Within r2SCAN+rVV10 shifted to the HSE06 gap, monoclinic C10H13N3O3 (P2_1) is found to have a calculated onset–gap separation (E_onset − E_gap) of 0.02 eV, an energy at which direct absorption first reaches 10 per micrometre of 2.54 eV, an α_direct at λ = 589 nm of 0.00 per μm and a theoretical maximum power conversion efficiency of a 0.5 μm thick solar cell from direct absorption of 9.6 %.

Within r2SCAN meta-GGA, hexagonal TiZr3Te4 (P-6m2) is found to have a ΔHf of -0.95 eV/atom.

Within r2SCAN+rVV10 with HSE06 band edges, the F_Te defect in monoclinic AgAcCaTe3 (P2_1/m) (Wyckoff 2e, x = 0.57, y = 0.25, z = 0.34) is found to have a transition level ε(+/0) measured from the VBM of 1.45 eV and a transition level ε(+/0) measured down from the CBM of 0.03 eV.

Within r2SCAN meta-GGA, Ta3O7F (Cmmm) is found to have a ΔE_hull of 62 meV per atom, a cohesive energy (E_coh) of 7.16 eV/atom, a ρ of 8.36 g/cm³ and a ΔEf with SOC of -3.094 eV/atom.

Within r2SCAN meta-GGA, a (11-20)-oriented surface of trigonal Co2Si3 (P-3m1) (spin polarisation off) is found to have a surface energy per unit area of 1.37 J/m2.

Within r2SCAN with HSE06 band edges, the La_Hf defect in monoclinic hafnium oxide (P2_1/c) is found to have a transition level ε(0/−) measured from the VBM of 0.79 eV and a transition level ε(0/−) measured down from the CBM of 4.90 eV.

Within r2SCAN+U, Ni4O(PO4)2 (P21/c) is found to have a hole effective density of states (Nv) at 300 K of 2.5e+20 cm^-3, an energy offset ΔE to the next same-spin valence band of 0.00 eV and an energy separation between the spin-up and spin-down valence-band maxima of 0.11 eV.

orthorhombic InHg2Br (Cmcm) was studied in r2SCAN+rVV10, where its Fermi-level density of states g(EF) in the presence of SOC equals 0.11 per eV per atom.

monoclinic Ga3AgPtPd3La2 (Cm) (-1% (001) biaxial strain) was studied in r2SCAN meta-GGA (remark: doubtful: it relaxed to a cell whose proportions differ from the given one's by over 8%), where its average volume per atom equals 19.8 Å³ per atom.

Within r2SCAN+rVV10, C10H14 (P21/c) is found to have an average Bader volume per C atom of 10.4 Å³ and an average Bader volume per H atom of 6.9 Å³.

Cs2TlVSe4 (I-42m) was studied in r2SCAN+rVV10, where its ΔE_hull equals 33 meV per atom, its cohesive energy (E_coh) equals 3.52 eV/atom, its ρ equals 5.03 g/cm³ and its ΔEf with SOC equals -1.049 eV/atom.

TiAgIn2 (P4/mmm) was studied in r2SCAN meta-GGA, where its maximum ρλ over the transport axes equals 29.7 ×10⁻¹⁶ Ω m².